First-principles data

When half-Heusler MgAuSn in F-43m, no. 216 is calculated with PBE+D3(BJ), the conventional cell volume is 269.6 Å³ and the number of atoms in the cell is 12.